At the r2SCAN level, intermetallic HfAg4 (I4/m, #87) shows a mean atomic volume of 17.7 A^3/atom.
According to PBE0, calcium hafnium bromide (CaHfBr6) (R-3, #148) has a mean atomic volume of 32.9 A^3/atom.
According to SevenNet-l3i5+D3(BJ) (machine-learned potential), rubidium barium tantalum oxide (RbBa2TaO5) (Immm, #71) ((010)-plane biaxial strain: +1.6%) has a mean atomic volume of 18.4 A^3/atom.
At the r2SCAN+rVV10 level, a neutral Se-site vacancy (V_Se) in orthorhombic Sb2Se3 (Pnma, #62) (Wyckoff 4c, x = 0.05, y = 0.25, z = 0.63, selenium-rich) shows an energy of formation with atoms fixed at their unrelaxed positions of 1.96 eV and a change in net magnetisation of 0.0 μB.
At the HSE06 level, Te on the In site (Te_In) in Rb2In2(Te4O10)(TeO3)2 (P-1, #2) (Wyck. 1f, x/a = 0.5, y/b = 0, z/c = 0.5) shows an E(+1/+3) - E_VBM of 1.36 eV and an E_CBM - E(+1/+3) of 2.95 eV.
According to MACE-MPA-0 (machine-learned potential), tantalum tungsten nitride (TaWN) (P31m, #157) has a minimum optical phonon frequency ω_min at the Γ point (imaginary modes negative) of 20.46 cm-1.
According to r2SCAN+U, rhodium molybdenum oxide (Rh2Mo3O12) (C2/c, #15) has a net spin moment of 0.00 μB/atom.
At the r2SCAN level, Ti2Sn (P-62m) shows an E_form of -0.20 eV/atom.
At the perturbation theory (r2SCAN) level, sodium phosphide (NaP) (P212121, #19) shows an AMSET input high-frequency relative permittivity of 7.0.
At the PBEsol level, antiperovskite Ca3AuN shows a minimum optical phonon frequency ω_min at the Γ point (imaginary modes negative) of 68.57 cm-1.
According to r2SCAN, Ca3Tl (Fm-3m) has a shear modulus G of 12.9 GPa, a Young's modulus of 32.7 GPa, a Poisson ratio of 0.27, a ρ of 4.13 g/cm3, a bulk modulus (K) of 24.0 GPa and a universal anisotropy index (5G_V/G_R + K_V/K_R − 6) of 2.5.
At the r2SCAN level, Fe5RhO9 (P3c1) shows a highest magnetic moment on any atom of 3.74 μB, a μ_0M of 0.00 T and an E(lowest non-FM order) − E(FM) of -291 meV per magnetic atom.
At the r2SCAN level, scandium indium aluminum carbide (Sc2InAlC) (P4/mmm, #123) shows a Sc 3d partial density of states at the Fermi level per eV per Sc atom of 0.19, an In 5s partial density of states at the Fermi level per eV per In atom of 0.001, an In 5p partial density of states at the Fermi level per eV per In atom of 0.11, an Al 3p partial density of states at the Fermi level per eV per Al atom of 0.041 and a C 2p partial density of states at the Fermi level per eV per C atom of 0.039.
According to r2SCAN, L21 Co2MnGe(210) has a γ_surf of 2.22 J m-2.
At the r2SCAN+U shifted to the HSE06 gap level, CsCoCrF6 (C2/m) shows a refractive index n for 589 nm light polarised at 6° to the c axis of 1.54, a RI at 589 nm (almost normal to the bc plane) of 1.56 and a b-axis refractive index at 589 nm of 1.56.
According to HSE06+BSE, CaS2C2O6Br6 (R-3, #148) has a binding energy E_b of the lowest-energy direct exciton of 1.438 eV, a lowest dipole-allowed exciton energy of 3.553 eV and a n(589 nm) with excitonic effects of 2.004.
At the LDA level, CS2 (Pa-3, #205) (under 2 GPa) shows a H − H(P42/mnm) of -10.90 meV per atom.
At the r2SCAN level, intermetallic Fe3Ni4 (I4/mmm, #139) (remark: elastically unstable) shows an elastic stiffness C11 of 172 GPa, an elastic stiffness C12 of 258 GPa, an elastic stiffness C13 of 175 GPa, an elastic stiffness C33 of 209 GPa, an elastic stiffness C44 of 129 GPa and an elastic stiffness C66 of 153 GPa.
At the r2SCAN level, intermetallic FeIr3 (P63/mmc, #194) shows a shear modulus G of 137 GPa, a Young's modulus of 358 GPa, a Poisson ratio of 0.30, a ρ of 19.1 g/cm3, a bulk modulus (K) of 306 GPa and a universal anisotropy index (5G_V/G_R + K_V/K_R − 6) of 0.26. When FeIr3 (chengdeite, Pm-3m) is measured, the density is 19.3 g/cm³ (X-ray density).
At the r2SCAN level, sodium magnesium zirconium sulfide (Na2MgZrS4) (P2/m, #10) shows a mean atomic volume of 20.0 A^3/atom.
At the r2SCAN with HSE06 band edges level, a Si-site vacancy (V_Si) in stannite Cu2ZnSiS4 (under the most favorable growth conditions for the defect) shows a defect formation energy at mid-gap of 2.84 eV.
At the LDA level, a neutral Ba-site vacancy (V_Ba) in barium aluminum tin hydride (BaAlSnH) (P3m1, #156) (pure-element reservoirs, 36-atom supercell) (remark: doubtful: it includes the strain energy of another functional's geometry) shows an energy of formation of 4.67 eV.
According to r2SCAN, MgZnSi (Pnma) has a bulk elastic modulus of 77 GPa.
According to HSE06, intermetallic Ca2Mg4Zn(0001) (R-3m, #166) (22.2-Å-thick slab) has a calculated bandgap energy of 0.00 eV.
At the r2SCAN+U level, SnV5(PO4)6 (P1, #1) shows an E_form of -2.47 eV/atom.
At the r2SCAN+rVV10 level, potassium lead mercury bromide (K2PbHgBr6) (R3, #146) shows an energy separation between the two highest valence bands of 0.68 eV.
At the r2SCAN level, Hf2Ti3As2 (C2/m) shows a Hf 5d partial density of states at the Fermi level per eV per Hf atom of 0.55, a Ti 3d partial density of states at the Fermi level per eV per Ti atom of 0.99, an As 4s partial density of states at the Fermi level per eV per As atom of 0.008 and an As 4p partial density of states at the Fermi level per eV per As atom of 0.062.
According to r2SCAN+rVV10, titanium ruthenium bromide (TiRuBr6) (P-31m, #162) ((0001)-plane biaxial strain: +1%) has a calculated bandgap energy of 0.85 eV.
According to r2SCAN, intermetallic Sc5Mg2Ni2Rh (P4/mbm, #127) has a mean atomic volume of 19.3 A^3/atom.
At the r2SCAN+U with independent particles and r2SCAN+U's gap, where absorption reaches 1 per μm level, calcium iron osmium oxide (Ca2FeOsO6) (R32, #155) (remark: by direct transitions alone, 0.05 eV above the indirect gap) shows an E(α = 1 μm⁻¹) of 1.33 eV.
At the rev-vdW-DF2 level, ThOI2 (R3m, #160) shows an E_form of -2.58 eV/atom. As measured, ThOI2 (phase not stated) has a formation enthalpy of -237.6 kcal/mol (298 K).
At the HSE06 level, In6N3P2As (Pmm2, #25) shows a calculated bandgap energy of 0.00 eV.